Calculated properties

r2SCAN+D3(BJ) gives trigonal CsGeSbBr6 [P312, No. 149] a mean atomic volume of 40.2 A^3/atom.
r2SCAN+U gives trigonal lithium lead neptunium bromide (LiPbNpBr6) [P-31c, No. 163] a mean atomic volume of 33.0 A^3/atom.
r2SCAN gives triclinic potassium aluminum gallium selenide (K2AlGaSe4) [P1, No. 1] a mean atomic volume of 30.2 A^3/atom.
r2SCAN predicts that monoclinic palladium silicide (Pd5Si2) [C2/c, No. 15] has a mean atomic volume of 14.7 A^3/atom.
r2SCAN gives orthorhombic rhodium platinum boride (Rh4PtB2) [Ima2, No. 46] a mean atomic volume of 12.2 A^3/atom.
r2SCAN+U predicts that monoclinic yttrium tungsten oxide (Y2W2O7) [C2/m, No. 12] has a mean atomic volume of 12.4 A^3/atom.
r2SCAN predicts that La3NiAlSe7 [P63] has a mean atomic volume of 25.8 A^3/atom.
r2SCAN+rVV10 gives monoclinic calcium aluminum phosphide (Ca3Al2P4) [C2/c, No. 15] a mean atomic volume of 22.1 A^3/atom.
EAM (force field) gives Mg2Cu2Al [Immm] a mean atomic volume of 17.7 A^3/atom.
r2SCAN gives monoclinic Sr-Zn-Ga compound Sr3Zn2Ga [C2/c, No. 15] a mean atomic volume of 31.1 A^3/atom.
PBEsol gives tetragonal Ti-Ru-Ir compound TiRuIr6 [P4/mmm, No. 123] a mean atomic volume of 14.0 A^3/atom.
r2SCAN+rVV10 predicts that cubic strontium lanthanum oxide (Sr7LaO8) [Fm-3m, No. 225] has a mean atomic volume of 16.9 A^3/atom.
r2SCAN+rVV10 predicts that triclinic cobalt gallium selenide (CoGaSe3) [P1, No. 1] has a mean atomic volume of 22.0 A^3/atom.
vdW-DF-cx gives TaAg [C2/m] a mean atomic volume of 17.0 A^3/atom.
PBEsol gives NaPdAl4As2 [R-3m] a mean atomic volume of 19.8 A^3/atom.
r2SCAN predicts that monoclinic Ag-Au-Sn compound AgAu2Sn6 [C2/m, No. 12] has a mean atomic volume of 25.2 A^3/atom.